| Compound | Space group | Functional | Interband ε2 (0.5 eV) | Interband ε2 (0.75 eV) | Interband ε2 (1 eV) | Interband ε2 (1.25 eV) | Interband ε2 (1.5 eV) | Interband ε2 (2 eV) |
|---|---|---|---|---|---|---|---|---|
| ThCr2Si2-type As2BaRu2 | - | DFT-r2SCAN | 5.1 | 12 | 18 | 17 | 22 | 13 |
| B2Ir5Mg2Ti | P4/mbm | DFT-r2SCAN | 46 | 20 | 8.9 | 12 | 19 | 19 |